First-principles data

Compound	Space group	Functional	Isochoric heat capacity (50 K) [J/(mol K)]	Isochoric heat capacity (100 K) [J/(mol K)]	Isochoric heat capacity (200 K) [J/(mol K)]	Isochoric heat capacity (298 K) [J/(mol K)]	Isochoric heat capacity (600 K) [J/(mol K)]	Isochoric heat capacity (1000 K) [J/(mol K)]
triclinic C3H6LiO7P	P-1, #2	r²SCAN+rVV10	40	86	157	212	313	371